Computed values

| Crystal | Symmetry | Case | measured | Functional | Result |
|---|---|---|---|---|---|
| Bi2Te3/SnS2 vdW heterojunction | - | - | - | r2SCAN+rVV10 | adhesion energy 13.2 meV/Å²; interlayer distance 3.42 Å |
| double perovskite Ba2CaTeO6 | - | holes in the valence band | - | r2SCAN + spin-orbit coupling | thermoelectric power at room temperature and a carrier density of 1e+18 cm⁻³ 758 uV/K; thermoelectric power at room temperature and a carrier density of 1e+19 cm⁻³ 559 uV/K; thermoelectric power at room temperature and a carrier density of 1e+20 cm⁻³ 362 uV/K; thermoelectric power at room temperature and a carrier density of 1e+21 cm⁻³ 173 uV/K |
| GaSbO4 | #14 | - | GaSbO4 (tetragonal, P42/mnm): density = 6.57 g/cm³ (powder, from lattice parameters, X-ray density) | r2SCAN | crystallographic density D_x 6.54 g/cm3; E_hull (compound itself excluded from the hull) -100 meV per atom; cohesive energy 4.59 eV/atom |
| paramontroseite VO2 | - | (001)-plane biaxial strain: +1% | - | LDA | magnetization M 0.33 Bohr magnetons per atom |